As10Se3 (space group R-3m) | r2SCAN | hyperbolic bandwidth 0.00 eV | C* value in CIELAB colour space 2 | CIELAB lightness 80 | red–green coordinate a* -1 | CIELAB b* -2 | smallest eigenvalue of the plasma frequency tensor 1.35 eV
Y3N2 (space group R-3m) | r²SCAN+D4 | hyperbolic bandwidth 0.00 eV | C* value in CIELAB colour space 15 | CIELAB lightness 58 | red–green coordinate a* 5 | CIELAB b* 14 | smallest eigenvalue of the plasma frequency tensor 2.03 eV
SrScPt (space group #129) | r2SCAN | hyperbolic bandwidth 0.00 eV | C* value in CIELAB colour space 17 | CIELAB lightness 76 | red–green coordinate a* 6 | CIELAB b* 16 | smallest eigenvalue of the plasma frequency tensor 1.70 eV
L10 MgIn | r2SCAN | hyperbolic bandwidth 0.10 eV | C* value in CIELAB colour space 2 | CIELAB lightness 93 | red–green coordinate a* -1 | CIELAB b* 0.0 | smallest eigenvalue of the plasma frequency tensor 9.11 eV
V3Zn2N (space group #213) | r2SCAN | hyperbolic bandwidth 0.00 eV | C* value in CIELAB colour space 2 | CIELAB lightness 77.5 | red–green coordinate a* 2 | CIELAB b* 0.0 | solar absorptance of a flat surface 42 %
Ca3Pd4Ge4 (space group #71) | r2SCAN | hyperbolic bandwidth 0.00 eV | C* value in CIELAB colour space 4 | CIELAB lightness 74.4 | red–green coordinate a* 0.00 | CIELAB b* 4 | smallest eigenvalue of the plasma frequency tensor 2.64 eV
Zr2TaC3 (space group #71) | r2SCAN | hyperbolic bandwidth 0.00 eV | C* value in CIELAB colour space 8 | CIELAB lightness 65 | red–green coordinate a* -5 | CIELAB b* -6 | smallest eigenvalue of the plasma frequency tensor 5.36 eV
FeSiB (space group #63) | r2SCAN | hyperbolic bandwidth 0.40 eV | C* value in CIELAB colour space 2 | CIELAB lightness 72 | red–green coordinate a* 2 | CIELAB b* -0.4 | smallest eigenvalue of the plasma frequency tensor 3.01 eV
MnNi6As (space group P4/mmm) | r²SCAN+rVV10 | hyperbolic bandwidth 0.00 eV | C* value in CIELAB colour space 7 | CIELAB lightness 84 | red–green coordinate a* -3 | CIELAB b* 6 | smallest eigenvalue of the plasma frequency tensor 4.17 eV
MgCu2Sn (space group #225) | r2SCAN | hyperbolic bandwidth 0.00 eV | C* value in CIELAB colour space 3 | CIELAB lightness 89 | red–green coordinate a* -3 | CIELAB b* -1 | smallest eigenvalue of the plasma frequency tensor 5.84 eV